First-principles data

Y3Ni4Sn4 (Immm, #71) was studied in r2SCAN meta-GGA, where its hyperbolic window width equals 0.00 eV and its absorptive part ε2 of the interband dielectric function averaged from 800 to 2500 nm equals 32.
Th3B2C3 (P2/m, #10) was studied in r2SCAN meta-GGA, where its elastic stiffness constant C11 equals 181 GPa, its elastic stiffness constant C12 equals 89.8 GPa, its elastic stiffness constant C13 equals 53.9 GPa, its elastic stiffness constant C22 equals 237 GPa, its elastic stiffness constant C23 equals 54.0 GPa and its elastic stiffness constant C33 equals 345 GPa.
Au2Sb (Cmcm) was studied in r2SCAN meta-GGA, where its first-neighbor distance r(Au–Sb) equals 2.77 Å.
AgHg2BTe4 (I-4, #82) was studied in PET-OMat-S (machine-learned potential), where its minimum optical phonon frequency ω_min at the Γ point (imaginary modes negative) equals 19.30 cm⁻¹.
La4N2SeS2 (C2/m, #12) was studied in r2SCAN+rVV10, where its volume equals 24.9 Å³/atom.
Ta2MnFe (Fm-3m, #225) was studied in r2SCAN meta-GGA, where its theoretical band gap with SOC equals 0.00 eV.
Within r2SCAN shifted to the HSE06 gap with spin–orbit coupling, Mg6Bi2AsN (Fm-3m, #225) is found to have an α at 589 nm (direct transitions only) of 31 per μm and a η_max of an ideal 0.5 μm thick solar cell (direct transitions only) of 8.3 %.
LiLuMg2Cd4Te8 (P3m1, #156) was studied in r2SCAN meta-GGA, where its volume equals 34.0 Å³/atom.
As on Si's site next to As on Si's site in diamond cubic Si (Fd-3m) was studied in HSE06 hybrid DFT, where its (+2/+1) level relative to the valence band maximum equals 0.56 eV, its (+2/+1) level's depth below the conduction band minimum equals 0.58 eV, its (+1/0) level relative to the valence band maximum equals 0.85 eV and its (+1/0) level's depth below the conduction band minimum equals 0.30 eV.
Within r2SCAN meta-GGA, MoFe2Ni9 (P4/mmm, #123) is found to have a plasma frequency ωp of 2.81 eV, a r.m.s. Fermi speed of 2.23 ×10⁵ m/s, a ρ0λ product of 17.5 ×10⁻¹⁶ Ω m², a ħω_p,min of 1.99 eV, an ωp,max of 3.13 eV and a resistivity–mean free path product along the best axis of 14.6 ×10⁻¹⁶ Ω m².
TiMoSi4 (C2/m) was studied in r2SCAN meta-GGA, where its resistivity × MFP, worst axis equals 21.1 ×10⁻¹⁶ Ω m².
AuAsSe (P21/c, #14) was studied in r2SCAN+rVV10, where its E_f equals -0.08 eV per atom.
Within r2SCAN with HSE06 band edges, a Hg-on-Mg antisite defect in Mg4HgS5 (R3m, #160) (3a (0, 0, 0.4), allowed μi giving the lowest defect ΔHf) is found to have a midgap formation energy of 0.03 eV.
ZrCoRhGa (F-43m) was studied in r2SCAN meta-GGA, where its plasma frequency ωp equals 3.16 eV, its r.m.s. Fermi speed equals 4.34 ×10⁵ m/s and its ρ0λ product equals 22.4 ×10⁻¹⁶ Ω m².
Within DFT (PBEsol), CaBi2ZrO6 (R3, #146) is found to have a photon energy at which the absorption coefficient reaches 10 μm⁻¹ of 3.295 eV, a reflectivity at 589 nm of 20.47 %, a 589 nm refractive index of 2.653, an optical extinction coefficient at a wavelength of 589 nm of 0.000, a 193 nm refractive index of 1.758 and an optical extinction coefficient at a wavelength of 193 nm of 1.702.
Within r2SCAN meta-GGA, EuAgTeF (P4/nmm, #129) is found to have a minimum optical phonon frequency ω_min at the Γ point (imaginary modes negative) of 47.66 cm⁻¹.
SrCaMnS3 (Pnma, #62) was studied in r2SCAN shifted to the HSE06 gap, where its refractive index for 589 nm light polarised parallel to the a-axis equals 2.34, its RI at 589 nm (along b) equals 2.39 and its index of refraction for c-polarized light (589 nm) equals 2.35.
HfMnIrRh (F-43m, #216) was studied in WC, where its magnetization M equals 1.19 μB per atom.
V5Cr3 (P4/mmm) (-1% uniaxial strain along [110]) was studied in r2SCAN meta-GGA, where its cell length a equals 2.913 Å, its c lattice constant equals 11.72 Å, its density ρ equals 6.854 g cm⁻³, its average nearest-neighbour interatomic distance equals 2.475 Å, its shortest center-to-vertex distance in the V coordination polyhedron equals 2.463 Å and its longest V bond length in the first coordination shell equals 3.016 Å.
FeAs2O (Pmc21, #26) was studied in r2SCAN+rVV10, where its mh* (harmonic average over directions) equals 3.987 m₀ and its maximum local spin moment equals 3.179 Bohr magnetons.
RbNaNpBr6 (P-31c, #163) was studied in r2SCAN+rVV10, where its volume equals 37.5 Å³/atom.
Within r2SCAN meta-GGA, K3TcO4 (Pmn21, #31) is found to have an E above hull of 13 meV/atom, an atomisation energy per atom of 4.23 eV per atom and a density ρ of 3.01 g cm⁻³.
Within r2SCAN meta-GGA, SrPd4GaSn2 (R-3m) is found to have a first-neighbor distance r(Pd–Ga) of 2.46 Å, a first-neighbor distance r(Pd–Sn) of 2.61 Å and a first-neighbor distance r(Sr–Pd) of 3.39 Å.
Within r2SCAN meta-GGA, Mg3Pd4Si (I4/mmm) is found to have a resistivity × MFP, worst axis of 10.4 ×10⁻¹⁶ Ω m².